DFT results

r2SCAN run on orthorhombic ordered Mg₀.₅Zn₀.₅ (Pmma) finished: states at the Fermi level = 0.27 per eV per atom
r2SCAN with HSE06 band edges run on Mg2VN3 (Cmc21), N vacancy, site 8b at 0.15 0.18 0.58 (remark: further charges may be stable) finished: emission width at 300 K (electron capture at charge +2) = 0.43 eV
LDA run on tetragonal B₂HfIr₂ (I4/mmm) finished: energy of formation = -0.69 eV/atom
r2SCAN+rVV10 run on rhombohedral AlBa₂Co (R3m), constrained to the Ba₂CoGa lattice finished: density of states within about 0.2 eV of the Fermi level = 1.108 states/eV per atom, mean Fermi velocity = 2.055 10⁵ m/s